Q: What does revTPSS give for Ag$_2$PbMo$_2$O$_8$ (R$\bar{3}$m, #166)?
A: The hole mass (harmonic mean over directions) is 0.822 m_e.

Task: estimate the r2SCAN result for Sr$_2$YSbO$_6$ (C2/m, #12) (remark: doubtful).
Answer: hole mass (harmonic mean over directions) 2.264 m_e

Task: estimate the SG4 result for TiPtO4 (I41md).
Answer: hole mass (harmonic mean over directions) 1.392 m_e, shear modulus (Hill average) 80.05 GPa, Young's modulus (Hill average) 216.3 GPa, elastic constant C11 456.9 GPa and elastic constant C12 34.16 GPa

Q: What does r2SCAN give for Cs$_2$NpI$_6$ (Fm$\bar{3}$m, #225) (remark: doubtful)?
A: The hole mass (harmonic mean over directions) is 1.948 m_e.

Q: What does r2SCAN give for Na$_3$GaP$_2$O$_8$ (C2/m, #12)?
A: The hole mass (harmonic mean over directions) is 1.878 m_e.

Q: What does PBEsol give for Tl$_2$TaSI$_5$ (I4mm, #107) (remark: doubtful)?
A: The hole mass (harmonic mean over directions) is 0.737 m_e.

Task: estimate the LDA result for Cs$_3$La$_3$Te$_5$S (Cm, #8).
Answer: hole mass (harmonic mean over directions) 0.798 m_e

Q: What does r2SCAN give for BaRhO6I (P312) (at 10 GPa) (remark: doubtful: two programs disagree under PBEsol)?
A: The hole mass (harmonic mean over directions) is 3.795 m_e.